DFT results

Task: estimate the r2SCAN result for monoclinic Cu2SiS3 (Cc).
Answer: elastic modulus c44 32.7 GPa, elastic modulus c55 30.0 GPa, elastic modulus c66 38.9 GPa, elastic modulus c15 -2.5 GPa, elastic modulus c25 0.7 GPa and elastic modulus c35 1.0 GPa

Q: What does r2SCAN give for HfZrTiNi4As4 (Pm)?
A: The elastic modulus c46 is -3.1 GPa.